First-principles data

r2SCAN+U+rVV10 gives Cl6 K1 Li1 V1 in C2 an energy above hull of 38 meV/atom and a density of 2.23 g/cm³.